YScInN3 (#65) was studied in LDA, where its volume of the unit cell equals 299.5 Å³ and its number of formula units Z equals 4.